| Compound | Space group | System | Functional | Result |
|---|---|---|---|---|
| monoclinic Ba5IrAg2 | C2/c, No. 15 | - | DFT-r2SCAN | V/N 41.4 Å3/atom |
| SnS2O6F2 | P21/c | - | r2SCAN+rVV10 | highest lattice vibrational frequency 1357 cm^-1; highest LO phonon frequency at Γ 1357 cm^-1; average phonon frequency 468 cm^-1; θ_D (from mean phonon frequency) 898 K; largest phonon DOS gap 245 cm^-1; energy of zero-point lattice vibrations 87.1 meV atom⁻¹ |
| orthorhombic BaYCuSe3 | Cmcm, No. 63 | - | AMSET (on r2SCAN's bands) | μ_e in the photodiode 21.3 cm2/V·s; μ_h (photodiode) 16.1 cm2/V·s |
| Co7Zn | Fm-3m | - | DFT-r2SCAN | net spin moment 1.56 μB/atom |
| tetragonal Sc2HfIr3 | P4/mmm, No. 123 | - | DFT-r2SCAN | electric field gradient V_zz at Sc -1.03 ×10²¹ V/m²; EFG asymmetry parameter η at the Sc site 0.00; magnitude of e²qQ/h at the Sc site 5.47 MHz; highest zero-field quadrupole resonance frequency of the Sc nuclei 1.17 MHz; EFG asymmetry parameter η at the Hf site 0.00 |
| tetragonal BaCuZnGa2 | I-4m2, No. 119 | - | DFT-r2SCAN | elastic shear modulus 20.2 GPa; elastic modulus (E) 53.9 GPa; Poisson ratio 0.33; ρ_calc 6.33 g/cm^3; B 52.7 GPa; universal anisotropy 1.6 |
| triclinic C2H9N9O | P-1, No. 2 | - | r2SCAN+rVV10 | average net Bader charge per C atom 1.83 e; average net Bader charge per H atom 0.47 e; average net Bader charge per O atom -1.30 e; average net Bader charge per N atom -0.73 e |
| orthorhombic GeAsSe | Pnna, No. 52 | - | r2SCAN+rVV10 with HSE06 band edges | p-type doping limit above the VBM 0.41 eV |
| rhombohedral Hf3Au2C2 | R-3m, No. 166 | (0001) surface, slab: large | DFT-r2SCAN | ΔE_F* (r2SCAN) -0.38 eV |
| Ag2SiF8 | C2/m | - | DFT-r2SCAN | V/N 12.7 Å3/atom |
| monoclinic V3O5F | Pm, No. 6 | - | r2SCAN+U | B/G ratio 2.14; longitudinal acoustic velocity 8.50 km/s; transverse acoustic velocity 4.56 km/s; Debye velocity 5.09 km/s; T_Debye 699 K; κ_L,min 2.1 W/m-K |
| orthorhombic Ti3NiIr2In2Al | Amm2, No. 38 | 193Ir Mössbauer parameters | DFT-r2SCAN | Ir isomer shift relative to Ir metal 1.13 mm/s |